## AlIr2HfSr in I-4m2, No. 119
r2SCAN meta-GGA results
energy above hull: 53 meV/atom
cohesive energy: 6.00 eV/atom
states at Fermi level: 0.48 per eV per atom
unenhanced Sommerfeld coefficient: 5.65 mJ/(mol K²)
density: 10.84 g/cm³
formation energy with spin-orbit coupling: -0.787 eV/atom

## La4Pd12As in Im-3m
r2SCAN meta-GGA results
energy above hull: 0.0 meV/atom
cohesive energy: 4.84 eV/atom
states at Fermi level: 0.21 per eV per atom
unenhanced Sommerfeld coefficient: 8.5 mJ/(mol K²)
density: 9.92 g/cm³

## Sn2Sc6Si in P-62m, No. 189
r2SCAN meta-GGA results
energy above hull: 5 meV/atom
cohesive energy: 4.61 eV/atom
states at Fermi level: 0.45 per eV per atom
unenhanced Sommerfeld coefficient: 9.54 mJ/(mol K²)
density: 4.36 g/cm³
formation energy with spin-orbit coupling: -0.684 eV/atom

## Cu2LaNaAs2 in P-3m1, No. 164
r2SCAN meta-GGA results
energy above hull: 1 meV/atom
cohesive energy: 3.89 eV/atom
states at Fermi level: 0.10 per eV per atom
unenhanced Sommerfeld coefficient: 1.38 mJ/(mol K²)
density: 5.91 g/cm³

## Ta3V7Si6 in P-62m
r2SCAN meta-GGA results
energy above hull: 21 meV/atom
cohesive energy: 5.91 eV/atom
states at Fermi level: 0.54 per eV per atom
unenhanced Sommerfeld coefficient: 20.2 mJ/(mol K²)
density: 7.97 g/cm³
formation energy with spin-orbit coupling: -0.627 eV/atom

## Y6Ir2Ga in Immm
r2SCAN meta-GGA results
energy above hull: 42 meV/atom
cohesive energy: 5.31 eV/atom
states at Fermi level: 0.67 per eV per atom
unenhanced Sommerfeld coefficient: 14.13 mJ/(mol K²)
density: 7.13 g/cm³
formation energy with spin-orbit coupling: -0.656 eV/atom

## La3Rh4In2 in C2/m
r2SCAN meta-GGA results
energy above hull: 61 meV/atom
cohesive energy: 4.99 eV/atom
states at Fermi level: 0.60 per eV per atom
unenhanced Sommerfeld coefficient: 12.69 mJ/(mol K²)
density: 8.58 g/cm³

## AuGdKSe3 in Cmcm, No. 63
r2SCAN+rVV10 results
energy above hull: 124 meV/atom
cohesive energy: 4.11 eV/atom
states at Fermi level: 0.60 per eV per atom
unenhanced Sommerfeld coefficient: 8.52 mJ/(mol K²)
density: 6.49 g/cm³
formation energy with spin-orbit coupling: -1.258 eV/atom